Interstitial Ti (Ti$_\text{i}$) in a-TiO$_{2}$ (mean value for the sites sampled) was studied in HSE06 (remark: this method failed its lab check; a learned potential made the glass; only 3 of 6 sites gave a value), where its effective Hubbard U in charge state +3 equals 0.85 eV.